Simulation summary

At the PET-OMat-S (machine-learned potential) level, Mg2Pb3S3Se2 in R-3m shows an incompressibility of 55 GPa.
According to PET-OMat-S (machine-learned potential), Al5CoNb in P4/mmm has an incompressibility of 111 GPa.